Simulation summary

dicesium cerium hexachloride (Cs2CeCl6) in P-3m1, trigonal | r2SCAN+SOC | intrinsic Seebeck coefficient at 900 K 1100 μV/K